Calculated properties

* Sr3Co2O5Cl2 (#44): r2SCAN+U and HSE06 wavenumber of the highest-lying longitudinal polar phonon 731 1/cm
* La6MgGe2Se14 (#143): r2SCAN and r2SCAN+rVV10 wavenumber of the highest-lying longitudinal polar phonon 310 1/cm
* β-MnTe2O5: r2SCAN+U and HSE06 wavenumber of the highest-lying longitudinal polar phonon 782 1/cm
* skutterudite iridium triphosphide: DFT-r2SCAN wavenumber of the highest-lying longitudinal polar phonon 496 1/cm
* ZnInF4 (#1): DFT-r2SCAN wavenumber of the highest-lying longitudinal polar phonon 542 1/cm
* Sc2(SeO3)3·3H2O (R3c): DFT-r2SCAN wavenumber of the highest-lying longitudinal polar phonon 3654 1/cm
* barium tetrafluorostannate (#129): r2SCAN and r2SCAN+rVV10 wavenumber of the highest-lying longitudinal polar phonon 460 1/cm
* strontium lutetium oxide (#63): DFT-r2SCAN wavenumber of the highest-lying longitudinal polar phonon 626 1/cm